First-principles data

Formula; Symmetry; System; Functional; Remark; Result
B2 CaTe; -; -; PBE0; -; total magnetic moment per atom 0.00 Bohr magnetons per atom
orthorhombic ZnTa2O6; -; oxygen self-interstitial (O_{i}); r²SCAN with HSE06 band edges; further charges may be stable; "(2-/0) defect level above the top of the valence band 2.78 eV; (2-/0) defect level below the bottom of the conduction band 1.87 eV"
BiAlGeO5; C2/c; -; DFT-r2SCAN; -; "minimum Ge–O interatomic distance 1.74 Å; minimum Al–O interatomic distance 1.84 Å; minimum Bi–O interatomic distance 2.14 Å"
CuS3Br; Pmna; -; r²SCAN shifted to the HSE06 gap; -; "index of refraction for a-polarized light (589 nm) 2.78; refractive index along the b axis at 589 nm 2.29; index of refraction for c-polarized light (589 nm) 2.71"
Ba3Cu2Sn4; C2/m; -; DFT-r2SCAN; -; "principal EFG component Vzz at the Cu site 3.73 ×10²¹ V/m²; (Vxx − Vyy)/Vzz at the Cu site 0.20; Cu quadrupolar coupling magnitude 19.8 MHz; highest-frequency Cu NQR line 9.98 MHz"
Sc3Mg4Al; I4/mmm; -; DFT-r2SCAN; the magnetic order is undecided; total magnetic moment per atom 0.00 Bohr magnetons per atom
FeV2O6; C2/m; -; r²SCAN+U; -; "average phonon frequency of the Fe atoms 180 cm-1; average phonon frequency of the V atoms 379 cm-1; average phonon frequency of the O atoms 441 cm-1"
Li2AgSb; F-43m; 121Sb nuclear gamma resonance (NGR) spectrum; DFT-r2SCAN; -; "Sb isomer shift relative to InSb 1.63 mm/s; eQV_zz(Sb) 0.00 mm/s"